Calculated properties

BEEF-vdW predicts that NiSc (Cmcm) (remark: without LO-TO splitting) has a maximum zone-center phonon frequency (no LO-TO splitting) of 236 1/cm.

MACE-MPA-0 (machine-learned potential) gives Ta3PtS4Te4 (No. 160) a B0 of 49 GPa.

r²SCAN+U predicts that Sr2UPuO6 (P21/c) has a saturation magnetization of 0.44 T.

r²SCAN+U predicts that Cu2Fe3Nb(PO4)6 (No. 1) has a Nv at 300 K of 3e+20 cm^-3, a VB1–VB2 splitting in the spin channel of the VBM of 0.40 eV and an absolute VBM↑–VBM↓ separation of 0.35 eV.

DFT-r2SCAN gives CrFeRh6 (P4/mmm) a CIELAB lightness L* of 89, an a* coordinate in CIELAB color space of 1, a yellowness (b*) of 1 and a chroma C* of 1.

r²SCAN + SOC gives holes in SbPO4 (P21/m) a Seebeck coefficient S at T = 900 K and doping concentration 1e+18 cm⁻³ of 738 uV/K, a Seebeck coefficient S at T = 900 K and doping concentration 1e+19 cm⁻³ of 540 uV/K, a Seebeck coefficient S at T = 900 K and doping concentration 1e+20 cm⁻³ of 344 uV/K and a Seebeck coefficient S at T = 900 K and doping concentration 1e+21 cm⁻³ of 170 uV/K.

DFT-r2SCAN predicts that La2PtSi2 (No. 12) has an elastic modulus c46 of -10.3 GPa.

DFT-HSE06 gives LaRhIr2 (No. 166) a calculated energy gap of 0.0 eV.